## CoPdGe2 (Pmn21, no. 31)
rSCAN results
cell volume V (8 atoms): 115.5 Å³

## MgAl2Se4 (I-4, no. 82)
r2SCAN+D3(BJ) results
cell volume: 350.2 Å³
number of formula units Z: 2

## Pt3Al (I4/mcm, no. 140)
PET-OMat-S (machine-learned potential) results
cell volume: 241.4 Å³
number of atoms in the cell: 16

## Rh4Ni (R-3m, no. 166)
DFT-PBEsol results
unit-cell volume (hexagonal axes, 15 atoms): 194.8 Å³

## WNBr3 (P-421m, no. 113)
r2SCAN+rVV10 results
unit cell volume (Z = 4): 509.6 Å³

## GaP (R-3m, no. 166)
PBE+SOC results
volume of the conventional unit cell (hexagonal axes): 256.3 Å³
number of atoms in the cell: 12

## Pt3GeS4 (Pmm2, no. 25)
HISS results
remark: doubtful: it relaxed to a cell whose proportions differ from the given one's by over 8%
cell volume V: 148.4 Å³
number of formula units Z: 1
volume per atom: 18.55 Å³

## TiRuTeO7 (P63mc)
r2SCAN+rVV10 results
unit cell volume (Z = 2): 263.2 Å³
volume per atom: 13.16 Å³

## Ag2HgGeS4 (I-42m, no. 121)
PET-OMAD-S (machine-learned potential) results
unit cell volume: 358.7 Å³
number of formula units Z: 2

## CaY5As4 (P-3m1, no. 164)
DFT-r2SCAN results
volume of the unit cell (10 atoms): 283.2 Å³

## ScSbO4 (P21/c, no. 14)
DFT-PBEsol results
cell volume V: 142.1 Å³
number of atoms in the cell: 12
volume per atom: 11.84 Å³

## SrPtAs2O5 (Pmmn)
DFT-r2SCAN results
cell volume V (18 atoms): 281.5 Å³

## PCl3 (P63, no. 173)
rVV10 results
conventional cell volume: 225.4 Å³
number of atoms in the cell: 8

## RaNb7O9 (P4/mmm)
DFT-r2SCAN results
cell volume: 222.0 Å³
number of formula units Z: 1

## Cd3ZnS3Te (P3m1)
Stillinger-Weber (force field) results
volume of the conventional unit cell (8 atoms): 202.9 Å³
volume per atom: 25.37 Å³

## Ni3InC (Pm-3m, no. 221)
DFT-r2SCAN results
volume of the conventional unit cell (5 atoms): 56.50 Å³
volume per atom: 11.30 Å³

## Ta2V5 (I4/mmm, no. 139)
PET-OMAD-S (machine-learned potential) results
volume of the unit cell (14 atoms): 200.9 Å³

## SnGe9 (Imm2, no. 44)
MACE-MPA-0 (machine-learned potential) results
cell volume: 488.3 Å³
number of formula units Z: 2
volume per atom: 24.42 Å³

## Co6NiGe4 (P3m1)
optB86b-vdW results
unit-cell volume: 134.0 Å³
number of atoms in the cell: 11

## Ag2ZnSnS4 (I-42m, no. 121)
DFT (LDA) results
cell volume: 343.2 Å³
number of formula units Z: 2

## VNbCN (P3m1, no. 156)
DFT-PBEsol results
unit cell volume (4 atoms): 39.44 Å³

## Lu2Fe3Ga (P63/mmc)
DFT-r2SCAN results
unit cell volume: 195.4 Å³
number of formula units Z: 2
volume per atom: 16.28 Å³

## PdTl2F6 (Fm-3m, no. 225)
rMS-RPBEl results
unit cell volume: 733.8 Å³
number of formula units Z: 4

## Al3Au2Zn (P4/mmm, no. 123)
DFT-r2SCAN results
unit cell volume: 97.80 Å³
number of formula units Z: 1

## pyrite-type SnO2
DFT-PBE results
cell volume: 137.2 Å³
number of atoms in the cell: 12

## ScZr7 (Immm, no. 71)
DFT-r2SCAN results
unit cell volume: 376.3 Å³
number of formula units Z: 2
volume per atom: 23.52 Å³

## GeC (P-6m2, no. 187)
DFT-r2SCAN results
cell volume (8 atoms): 97.00 Å³

## Hf2ZrMoN4 (P4mm, no. 99)
DFT-PBEsol results
unit cell volume (Z = 1): 88.87 Å³

## TeO2 (Ima2)
DFT-r2SCAN results
cell volume V: 402.1 Å³
number of formula units Z: 8
volume per atom: 16.75 Å³

## TaAsO5 (P4/nmm, no. 129)
DFT-PBEsol results
conventional cell volume (14 atoms): 178.8 Å³

## ZnInAsTe (R3m, no. 160)
r2SCAN+rVV10 results
cell volume V (hexagonal axes, Z = 3): 338.2 Å³

## TiNi2Si2 (P4/mbm, no. 127)
DFT-PBEsol results
volume of the conventional unit cell: 119.7 Å³
number of formula units Z: 2